r2SCAN meta-GGA run on RuPtSr2O6 (space group #12), temperature: 300 K finished: cubic force at classical thermal amplitudes (% of harmonic) = 17, percentage contribution of four-phonon processes to the scattering of heat-carrying phonons = 9, percentage of κ_lat carried by phonon coherences = 4
r2SCAN meta-GGA run on Ho3ScO6 (space group R-3), at 600 K finished: cubic force at classical thermal amplitudes (% of harmonic) = 20, percentage contribution of four-phonon processes to the scattering of heat-carrying phonons = 5, percentage of κ_lat carried by phonon coherences = 9
r²SCAN+U run on cubic nickel(II) oxide, temperature: 600 K finished: cubic force at classical thermal amplitudes (% of harmonic) = 24, percentage contribution of four-phonon processes to the scattering of heat-carrying phonons = 17, percentage of κ_lat carried by phonon coherences = 1
r2SCAN meta-GGA run on Hf3SiO8 (space group P-43m), at 300 K finished: cubic force at classical thermal amplitudes (% of harmonic) = 11, percentage contribution of four-phonon processes to the scattering of heat-carrying phonons = 10, percentage of κ_lat carried by phonon coherences = 6
r2SCAN meta-GGA run on SnMg2GeN4 (space group #31), temperature: 300 K finished: cubic force at classical thermal amplitudes (% of harmonic) = 15, percentage contribution of four-phonon processes to the scattering of heat-carrying phonons = 2, percentage of κ_lat carried by phonon coherences = 0.00
r2SCAN meta-GGA run on FeMoSi (space group #216), temperature: 300 K finished: cubic force at classical thermal amplitudes (% of harmonic) = 10, percentage contribution of four-phonon processes to the scattering of heat-carrying phonons = 2, percentage of κ_lat carried by phonon coherences = 0.00
r2SCAN meta-GGA run on AlGaN2 (space group #156), temperature: 300 K finished: cubic force at classical thermal amplitudes (% of harmonic) = 13, percentage contribution of four-phonon processes to the scattering of heat-carrying phonons = 3, percentage of κ_lat carried by phonon coherences = 0.00
r2SCAN meta-GGA run on ZrHf7O16 (space group #2), temperature: 300 K finished: cubic force at classical thermal amplitudes (% of harmonic) = 12, percentage contribution of four-phonon processes to the scattering of heat-carrying phonons = 3
r2SCAN meta-GGA run on Sr6YScB6O18 (space group #148), temperature: 300 K finished: cubic force at classical thermal amplitudes (% of harmonic) = 14, percentage contribution of four-phonon processes to the scattering of heat-carrying phonons = 15, percentage of κ_lat carried by phonon coherences = 26
r²SCAN+U run on FeCuAg2O4 (space group #10), temperature: 300 K finished: cubic force at classical thermal amplitudes (% of harmonic) = 18, percentage contribution of four-phonon processes to the scattering of heat-carrying phonons = 16, percentage of κ_lat carried by phonon coherences = 1
r2SCAN meta-GGA run on Na4Al3Si3O12 (space group P-43n), at 600 K finished: cubic force at classical thermal amplitudes (% of harmonic) = 21, percentage contribution of four-phonon processes to the scattering of heat-carrying phonons = 21, percentage of κ_lat carried by phonon coherences = 33
r²SCAN+rVV10 run on low-temperature germanium disulfide (space group #43), temperature: 300 K finished: cubic force at classical thermal amplitudes (% of harmonic) = 16, percentage contribution of four-phonon processes to the scattering of heat-carrying phonons = 35, percentage of κ_lat carried by phonon coherences = 20
r2SCAN meta-GGA run on IrLaBa3O6 (space group #167), temperature: 300 K finished: cubic force at classical thermal amplitudes (% of harmonic) = 17, percentage contribution of four-phonon processes to the scattering of heat-carrying phonons = 4, percentage of κ_lat carried by phonon coherences = 9
r²SCAN+U+rVV10 run on vanadium(III) oxychloride (space group #59), temperature: 300 K finished: cubic force at classical thermal amplitudes (% of harmonic) = 16, percentage contribution of four-phonon processes to the scattering of heat-carrying phonons = 21, percentage of κ_lat carried by phonon coherences = 1
r²SCAN+rVV10 run on Al2Ba3P4 (space group #15), temperature: 300 K finished: cubic force at classical thermal amplitudes (% of harmonic) = 19, percentage contribution of four-phonon processes to the scattering of heat-carrying phonons = 10, percentage of κ_lat carried by phonon coherences = 7
r²SCAN+U+rVV10 run on VCsBr3 (space group #194), temperature: 300 K finished: cubic force at classical thermal amplitudes (% of harmonic) = 24, percentage contribution of four-phonon processes to the scattering of heat-carrying phonons = 22, percentage of κ_lat carried by phonon coherences = 8
r²SCAN+U run on Mn2HPO3F2 (space group #62), temperature: 300 K finished: cubic force at classical thermal amplitudes (% of harmonic) = 16, percentage contribution of four-phonon processes to the scattering of heat-carrying phonons = 9, percentage of κ_lat carried by phonon coherences = 15
r2SCAN meta-GGA run on lithium orthovanadate (space group #31), temperature: 600 K finished: cubic force at classical thermal amplitudes (% of harmonic) = 25, percentage of κ_lat carried by phonon coherences = 9
r²SCAN+rVV10 run on AgPb4O4Cl (space group P4/n), at 300 K finished: cubic force at classical thermal amplitudes (% of harmonic) = 22, percentage contribution of four-phonon processes to the scattering of heat-carrying phonons = 18, percentage of κ_lat carried by phonon coherences = 15
r2SCAN meta-GGA run on Al2GeO4F2 (space group #62), temperature: 600 K finished: cubic force at classical thermal amplitudes (% of harmonic) = 18, percentage contribution of four-phonon processes to the scattering of heat-carrying phonons = 5, percentage of κ_lat carried by phonon coherences = 11
r2SCAN meta-GGA run on tantalum dioxide (space group #61), temperature: 300 K finished: cubic force at classical thermal amplitudes (% of harmonic) = 15, percentage contribution of four-phonon processes to the scattering of heat-carrying phonons = 2, percentage of κ_lat carried by phonon coherences = 3
r²SCAN+rVV10 run on chromium thiophosphate (space group #12), temperature: 600 K finished: cubic force at classical thermal amplitudes (% of harmonic) = 22, percentage contribution of four-phonon processes to the scattering of heat-carrying phonons = 11, percentage of κ_lat carried by phonon coherences = 3
r²SCAN+rVV10 run on CsErSiS4 (space group P212121), at 300 K finished: cubic force at classical thermal amplitudes (% of harmonic) = 17, percentage contribution of four-phonon processes to the scattering of heat-carrying phonons = 11, percentage of κ_lat carried by phonon coherences = 11
r²SCAN+U run on Fe2Ge3O8 (space group #12), temperature: 300 K finished: cubic force at classical thermal amplitudes (% of harmonic) = 13, percentage contribution of four-phonon processes to the scattering of heat-carrying phonons = 4, percentage of κ_lat carried by phonon coherences = 3